Calculated properties

ordered Ni₃Ge₀.₂₅Si₀.₇₅ (space group P4/mmm, #123)
functional: r2SCAN
maximum ρλ over the transport axes: 29.0 ×10⁻¹⁶ Ω m²

Mg3InGa4 (space group Pmma)
functional: r2SCAN
maximum ρλ over the transport axes: 11.6 ×10⁻¹⁶ Ω m²

CaAg₂Ge₂ (space group I4/mmm, #139)
functional: r2SCAN
maximum ρλ over the transport axes: 18.6 ×10⁻¹⁶ Ω m²

Ba₂AgZn₃In₄ (space group P-4m2, #115)
functional: r2SCAN
maximum ρλ over the transport axes: 23.8 ×10⁻¹⁶ Ω m²

Ta2V2Mo3 (space group C2/m)
functional: r2SCAN
maximum ρλ over the transport axes: 8.94 ×10⁻¹⁶ Ω m²

CaGaIrO6 (space group P-31c)
functional: r2SCAN
maximum ρλ over the transport axes: 172 ×10⁻¹⁶ Ω m²

Ta₅NiRu₆ (space group Immm, #71)
functional: r2SCAN
maximum ρλ over the transport axes: 35.5 ×10⁻¹⁶ Ω m²

Ni5Ir (space group Cm)
functional: r2SCAN
maximum ρλ over the transport axes: 11.8 ×10⁻¹⁶ Ω m²
spin polarization P of the electric current: 31 %

AgMo₆S₈ (space group R-3, #148)
functional: r2SCAN
maximum ρλ over the transport axes: 40.1 ×10⁻¹⁶ Ω m²

Ir₄Zn₃Ga (space group I4/mmm, #139)
functional: r2SCAN
maximum ρλ over the transport axes: 9.62 ×10⁻¹⁶ Ω m²

PdTi₂Se₆ (space group C2/m, #12)
functional: r2SCAN+rVV10
maximum ρλ over the transport axes: 240 ×10⁻¹⁶ Ω m²

Nb₄CoP (space group P4/mcc, #124)
functional: r2SCAN
maximum ρλ over the transport axes: 22.0 ×10⁻¹⁶ Ω m²

Pd₆In₂Bi (space group P-62m, #189)
functional: r2SCAN
maximum ρλ over the transport axes: 15.7 ×10⁻¹⁶ Ω m²

Y₃Ru₂Si₃ (space group Cmcm, #63)
functional: r2SCAN
maximum ρλ over the transport axes: 46.4 ×10⁻¹⁶ Ω m²

Ti₃SiN (space group Cmcm, #63)
functional: r2SCAN
maximum ρλ over the transport axes: 34.3 ×10⁻¹⁶ Ω m²

SrCuP₂ (space group Fmm2, #42)
functional: r2SCAN
maximum ρλ over the transport axes: 131 ×10⁻¹⁶ Ω m²

Ni2Pd4Pt3 (space group C2/m)
functional: r2SCAN
maximum ρλ over the transport axes: 13.4 ×10⁻¹⁶ Ω m²
spin polarization P of the electric current: 12 %

NbMoNi₆ (space group Pmm2, #25)
functional: r2SCAN
maximum ρλ over the transport axes: 32.3 ×10⁻¹⁶ Ω m²

LiBa₂AlGe₂ (space group Ibam, #72)
functional: r2SCAN
maximum ρλ over the transport axes: 456 ×10⁻¹⁶ Ω m²

Mg₇Ag (space group I4/mmm, #139)
functional: r2SCAN
maximum ρλ over the transport axes: 9.68 ×10⁻¹⁶ Ω m²

ErPt2Sn (space group P63/mmc)
functional: r2SCAN
maximum ρλ over the transport axes: 25.4 ×10⁻¹⁶ Ω m²

ordered YTe₀.₂₅Se₀.₂₅S₀.₅ (space group P2/m, #10)
functional: r2SCAN
maximum ρλ over the transport axes: 86.8 ×10⁻¹⁶ Ω m²

Ba₂Ag₄Zn₃Sn (space group P-4m2, #115)
functional: r2SCAN
maximum ρλ over the transport axes: 40.4 ×10⁻¹⁶ Ω m²

elemental gallium (space group Cmcm, #63)
functional: r2SCAN
maximum ρλ over the transport axes: 8.61 ×10⁻¹⁶ Ω m²

Nb₂Co₃Pt₂ (space group C2/m, #12)
functional: r2SCAN
maximum ρλ over the transport axes: 23.1 ×10⁻¹⁶ Ω m²
spin polarization P of the electric current: 13 %

lanthanum monogermanide (space group Pnma, #62)
functional: r2SCAN
maximum ρλ over the transport axes: 38.9 ×10⁻¹⁶ Ω m²

PtSbS (space group Pca2₁, #29)
functional: r2SCAN
maximum ρλ over the transport axes: 66.5 ×10⁻¹⁶ Ω m²

Pd₃Bi₂Te₂ (space group C2/m, #12)
functional: r2SCAN
maximum ρλ over the transport axes: 30.5 ×10⁻¹⁶ Ω m²

YSc₂B₆ (space group P6/mmm, #191)
functional: r2SCAN
maximum ρλ over the transport axes: 13.3 ×10⁻¹⁶ Ω m²

Ba₃PtZn₃ (space group C2/m, #12)
functional: r2SCAN
maximum ρλ over the transport axes: 39.8 ×10⁻¹⁶ Ω m²

La₄PdN (space group C2/c, #15)
functional: r2SCAN
maximum ρλ over the transport axes: 31.8 ×10⁻¹⁶ Ω m²

Sr3Ca2Pd2 (space group C2/m)
functional: r2SCAN
maximum ρλ over the transport axes: 60.0 ×10⁻¹⁶ Ω m²